DFT results

[r2SCAN+rVV10] Ca₄NSbTe [Cmcm], 300 K: intragranular κ_lat along the a axis (grain size 100 nm) = 3.2 W m⁻¹ K⁻¹, b-axis κ_ph within one 100 nm crystallite = 1.3 W m⁻¹ K⁻¹, phonon thermal conductivity in the c direction inside one 100 nm grain = 3.3 W m⁻¹ K⁻¹
[DFT-r2SCAN] O₁₂Y₄Zr₃ [P1], 600 K: intragranular κ_lat along the a axis (grain size 100 nm) = 1.9 W m⁻¹ K⁻¹, b-axis κ_ph within one 100 nm crystallite = 1.7 W m⁻¹ K⁻¹, phonon thermal conductivity in the c direction inside one 100 nm grain = 1.7 W m⁻¹ K⁻¹
[DFT-r2SCAN] O₄PrSb [P2₁/c], 300 K: intragranular κ_lat along the a axis (grain size 100 nm) = 1.8 W m⁻¹ K⁻¹, b-axis κ_ph within one 100 nm crystallite = 3.0 W m⁻¹ K⁻¹, phonon thermal conductivity in the c direction inside one 100 nm grain = 3.2 W m⁻¹ K⁻¹
[r2SCAN+U] Y5Mo2O12 [Pmn21], at 300 K: intragranular κ_lat along the a axis (grain size 100 nm) = 2.8 W m⁻¹ K⁻¹, b-axis κ_ph within one 100 nm crystallite = 2.4 W m⁻¹ K⁻¹, phonon thermal conductivity in the c direction inside one 100 nm grain = 2.9 W m⁻¹ K⁻¹
[DFT-r2SCAN] orthorhombic perovskite GaNdO₃, 600 K: intragranular κ_lat along the a axis (grain size 100 nm) = 2.5 W m⁻¹ K⁻¹, b-axis κ_ph within one 100 nm crystallite = 2.9 W m⁻¹ K⁻¹, phonon thermal conductivity in the c direction inside one 100 nm grain = 2.8 W m⁻¹ K⁻¹
[DFT-r2SCAN] Ca₃O₆W [R3̄], 600 K: intragranular κ_lat along the a axis (grain size 100 nm) = 2.7 W m⁻¹ K⁻¹, b-axis κ_ph within one 100 nm crystallite = 2.7 W m⁻¹ K⁻¹, phonon thermal conductivity in the c direction inside one 100 nm grain = 2.4 W m⁻¹ K⁻¹
[DFT-r2SCAN] DyAsO4 [I41/amd], at 600 K: intragranular κ_lat along the a axis (grain size 100 nm) = 3.8 W m⁻¹ K⁻¹, b-axis κ_ph within one 100 nm crystallite = 3.8 W m⁻¹ K⁻¹, phonon thermal conductivity in the c direction inside one 100 nm grain = 4.7 W m⁻¹ K⁻¹
[DFT-r2SCAN] AuIn3O6 [P-1], at 600 K: intragranular κ_lat along the a axis (grain size 100 nm) = 3.0 W m⁻¹ K⁻¹, b-axis κ_ph within one 100 nm crystallite = 3.2 W m⁻¹ K⁻¹, phonon thermal conductivity in the c direction inside one 100 nm grain = 2.5 W m⁻¹ K⁻¹
[r2SCAN+rVV10] AlGaMgTe₄ [I4̄], 600 K: intragranular κ_lat along the a axis (grain size 100 nm) = 1.4 W m⁻¹ K⁻¹, b-axis κ_ph within one 100 nm crystallite = 1.4 W m⁻¹ K⁻¹, phonon thermal conductivity in the c direction inside one 100 nm grain = 1.9 W m⁻¹ K⁻¹
[r2SCAN+rVV10] Ba₅SSe₄ [Immm], 300 K: intragranular κ_lat along the a axis (grain size 100 nm) = 3.8 W m⁻¹ K⁻¹, b-axis κ_ph within one 100 nm crystallite = 3.8 W m⁻¹ K⁻¹, phonon thermal conductivity in the c direction inside one 100 nm grain = 2.8 W m⁻¹ K⁻¹
[DFT-r2SCAN] La3AgSnS7 [P63], at 300 K: intragranular κ_lat along the a axis (grain size 100 nm) = 0.94 W m⁻¹ K⁻¹, b-axis κ_ph within one 100 nm crystallite = 0.94 W m⁻¹ K⁻¹, phonon thermal conductivity in the c direction inside one 100 nm grain = 1.6 W m⁻¹ K⁻¹
[DFT-r2SCAN] HoO₆SbSr₂ [P2₁/c], 600 K: intragranular κ_lat along the a axis (grain size 100 nm) = 1.7 W m⁻¹ K⁻¹, b-axis κ_ph within one 100 nm crystallite = 1.6 W m⁻¹ K⁻¹, phonon thermal conductivity in the c direction inside one 100 nm grain = 1.7 W m⁻¹ K⁻¹
[DFT-r2SCAN] SZn [P3m1], 600 K: intragranular κ_lat along the a axis (grain size 100 nm) = 6.1 W m⁻¹ K⁻¹, b-axis κ_ph within one 100 nm crystallite = 6.1 W m⁻¹ K⁻¹, phonon thermal conductivity in the c direction inside one 100 nm grain = 4.8 W m⁻¹ K⁻¹
[r2SCAN+U] NiGa2CrO6 [C2/c], at 300 K: intragranular κ_lat along the a axis (grain size 100 nm) = 6.4 W m⁻¹ K⁻¹, b-axis κ_ph within one 100 nm crystallite = 7.5 W m⁻¹ K⁻¹, phonon thermal conductivity in the c direction inside one 100 nm grain = 12 W m⁻¹ K⁻¹
[DFT-r2SCAN] AlAsSZn [R3m], 300 K: intragranular κ_lat along the a axis (grain size 100 nm) = 8.1 W m⁻¹ K⁻¹, b-axis κ_ph within one 100 nm crystallite = 8.1 W m⁻¹ K⁻¹, phonon thermal conductivity in the c direction inside one 100 nm grain = 6.7 W m⁻¹ K⁻¹
[DFT-r2SCAN] Al₄O₇Sn [Pmn2₁], 600 K: intragranular κ_lat along the a axis (grain size 100 nm) = 2.5 W m⁻¹ K⁻¹, b-axis κ_ph within one 100 nm crystallite = 3.2 W m⁻¹ K⁻¹, phonon thermal conductivity in the c direction inside one 100 nm grain = 3.3 W m⁻¹ K⁻¹